Simulation summary

RaTe in Pm-3m, cubic | r2SCAN+rVV10 | cell volume: 80.08 Å³ | number of formula units Z: 1
ZrCuHg2 in F-43m, cubic | DFT-PBE | cell volume: 307.6 Å³ | number of formula units Z: 4
Rb2Cs2HgP2 in R-3m | PET-MAD-S 1.6+D3(BJ) (machine-learned potential) | cell volume (hexagonal axes, Z = 3): 866.1 Å³
ScFeRh2 in Fm-3m, cubic | DFT (r2SCAN) | cell volume: 237.6 Å³ | number of atoms in the cell: 16
Sb2GaP2As in Cm, monoclinic | PET-OMat-S (machine-learned potential) | cell volume (Z = 4): 699.7 Å³
CaPbPt6O8 in Pm-3, cubic | DFT-PBEsol | cell volume: 197.4 Å³ | number of formula units Z: 1
Ba2SrSn3O9 in P-3m1, trigonal | DFT-PBE | cell volume: 214.4 Å³ | number of atoms in the cell: 15 | volume per atom: 14.30 Å³
Ti2SnSb in P-6m2, hexagonal | DFT (r2SCAN) | cell volume (Z = 1): 88.88 Å³